monoclinic ordered Mo0.75W0.25Se0.25S1.75 (Cm) | r2SCAN+D3(BJ) | unit-cell volume 437.9 Å³ | number of atoms in the cell 24